First-principles data

Calculations on cubic Y₄Ir₇Sn₆ [Im3̄m, cubic] with DFT-r2SCAN yield a computed Eg (with SOC) of 0.00 eV.
With DFT-HSE06, we obtain for hexagonal Ba₂Zn₂SnGe [P6̄m2, hexagonal] a computed Eg (with SOC) of 0.00 eV.
With r2SCAN+rVV10, we obtain for rhombohedral HgTl₂S [R3m, rhombohedral] a computed Eg (with SOC) of 0.00 eV.
Calculations on a random alloy of (In₀.₈₉₆Ga₀.₁₀₄)₂O₃ [R3̄c, rhombohedral] with DFT-HSE06 yield a computed Eg (with SOC) of 2.78 eV, a computed Eg^dir of 2.89 eV and a computed band gap bowing parameter of 1.65 eV.
Calculations on Ba8Sr7Y9Al8O39N [Pm] with PBE0 yield a computed Eg (with SOC) of 4.77 eV, a ρ_calc of 5.52 g/cc and a formation energy ΔEcp relative to the most competing phases of 67 meV per atom.
Calculations on a random alloy of BN₀.₆₂₅P₀.₃₇₅ [P6₃/mmc, hexagonal] with DFT-HSE06 (remark: The cell didn't keep the structure that is given, since its atoms moved up to 1.5 Å from their sites, the atoms of one kind of site moved 0.48 Å together and it was strained by 20%, so its values are those of a distorted form) yield a computed Eg (with SOC) of 2.91 eV.
With DFT-HSE06, we obtain for rhombohedral Sn₃₂GeS₇F₄₈ [R3, rhombohedral] a computed Eg (with SOC) of 1.13 eV.
With DFT-r2SCAN, we obtain for tetragonal Ta₄Nb₅In [P4/mmm, tetragonal] a computed Eg (with SOC) of 0.00 eV.
With r2SCAN+rVV10, we obtain for SnTeSe3 [P63mc] a computed Eg (with SOC) of 0.00 eV.
Calculations on orthorhombic LaSnH [Cmcm, orthorhombic] with DFT-r2SCAN yield a computed Eg (with SOC) of 0.00 eV.
With r2SCAN+rVV10, we obtain for monoclinic RbTlSb [C2/m, monoclinic] a computed Eg (with SOC) of 0.00 eV.
Calculations on PbS [Fm-3m] with dielectric-dependent hybrid r2SCAN yield a computed Eg (with SOC) of 0.53 eV. As measured, it has a band gap of 0.42 eV (300 K).